DFT results

Calculations on rhombohedral Rb3TlPu3Se8 [R-3m, no. 166] with r²SCAN+rVV10 yield an electrons per atom (filled shells, Pu 5f) of 5.1, a band centre from the Fermi level (filled shells, Pu 5f) of -1.27 eV, an electrons per atom (filled shells, Se 4p) of 4.6 and a band centre from the Fermi level (filled shells, Se 4p) of -2.25 eV.
With r2SCAN, we obtain for cubic NaTl2RhF6 [Fm-3m, no. 225] an electrons per atom (filled shells, Tl 6s) of 1.9, a band centre from the valence band top (filled shells, Tl 6s) of -2.94 eV, an electrons per atom (filled shells, Tl 6p) of 0.4, a band centre from the valence band top (filled shells, Tl 6p) of -4.23 eV, an electrons per atom (filled shells, Rh 4d) of 7.1 and a band centre from the valence band top (filled shells, Rh 4d) of -1.83 eV.
Calculations on tetragonal Sr2Au3In4Bi [P-4m2, no. 115] with r2SCAN yield an electrons per atom (filled shells, Bi 6s) of 1.7, a band centre from the Fermi level (filled shells, Bi 6s) of -11.17 eV, an electrons per atom (filled shells, Bi 6p) of 3.4 and a band centre from the Fermi level (filled shells, Bi 6p) of -3.53 eV.
With r2SCAN, we obtain for orthorhombic TiNbIrPt [Pmmm, no. 47] an electrons per atom (filled shells, Pt 5d) of 8.8 and a band centre from the Fermi level (filled shells, Pt 5d) of -4.23 eV.
Calculations on CsAgZnCl4 [P21/m] with r²SCAN+rVV10 yield an electrons per atom (filled shells, Cl 3p) of 5.7 and a band centre from the valence band top (filled shells, Cl 3p) of -2.29 eV.
Calculations on monoclinic Ca8CuIn2 [C2/m, no. 12] with r2SCAN yield an electrons per atom (filled shells, Cu 3d) of 9.9, a band centre from the Fermi level (filled shells, Cu 3d) of -2.66 eV, an electrons per atom (filled shells, In 5s) of 1.7, a band centre from the Fermi level (filled shells, In 5s) of -5.17 eV, an electrons per atom (filled shells, In 5p) of 3.9 and a band centre from the Fermi level (filled shells, In 5p) of -1.10 eV.
With r2SCAN, we obtain for orthorhombic chromium monogermanide [Amm2, no. 38] an electrons per atom (filled shells, Cr 3d) of 5.1, a band centre from the Fermi level (filled shells, Cr 3d) of -2.22 eV, an electrons per atom (filled shells, Ge 4s) of 1.4, a band centre from the Fermi level (filled shells, Ge 4s) of -8.86 eV, an electrons per atom (filled shells, Ge 4p) of 2.8 and a band centre from the Fermi level (filled shells, Ge 4p) of -3.18 eV.
Calculations on orthorhombic ScNbPd2Sn2 [Pmn2_1, no. 31] with r2SCAN yield an electrons per atom (filled shells, Sc 3d) of 1.8, a band centre from the valence band top (filled shells, Sc 3d) of -1.88 eV, an electrons per atom (filled shells, Nb 4d) of 4.1, a band centre from the valence band top (filled shells, Nb 4d) of -2.24 eV, an electrons per atom (filled shells, Pd 4d) of 9.2 and a band centre from the valence band top (filled shells, Pd 4d) of -4.05 eV.
Calculations on YHfIrO6 [P-31c] with r2SCAN yield an electrons per atom (filled shells, Y 4d) of 1.1, a band centre from the valence band top (filled shells, Y 4d) of -4.10 eV, an electrons per atom (filled shells, Hf 5d) of 1.7, a band centre from the valence band top (filled shells, Hf 5d) of -4.54 eV, an electrons per atom (filled shells, Ir 5d) of 6.3 and a band centre from the valence band top (filled shells, Ir 5d) of -4.50 eV.
With r2SCAN, we obtain for NiPt2 [I4/mmm] an electrons per atom (filled shells, Ni 3d) of 8.7, a band centre from the Fermi level (filled shells, Ni 3d) of -2.31 eV, an electrons per atom (filled shells, Pt 5d) of 9.0 and a band centre from the Fermi level (filled shells, Pt 5d) of -3.48 eV.
With r2SCAN, we obtain for tetragonal Hf4FeRh3 [P4/mmm, no. 123] an electrons per atom (filled shells, Hf 5d) of 2.9, a band centre from the Fermi level (filled shells, Hf 5d) of -3.02 eV, an electrons per atom (filled shells, Fe 3d) of 6.9, a band centre from the Fermi level (filled shells, Fe 3d) of -1.82 eV, an electrons per atom (filled shells, Rh 4d) of 8.3 and a band centre from the Fermi level (filled shells, Rh 4d) of -3.45 eV.
With r2SCAN, we obtain for tetragonal scheelite BiVO4 [I41/a] an electrons per atom (filled shells, Bi 6s) of 1.8, a band centre from the valence band top (filled shells, Bi 6s) of -8.07 eV, an electrons per atom (filled shells, Bi 6p) of 1.1, a band centre from the valence band top (filled shells, Bi 6p) of -4.29 eV, an electrons per atom (filled shells, V 3d) of 2.9 and a band centre from the valence band top (filled shells, V 3d) of -3.61 eV.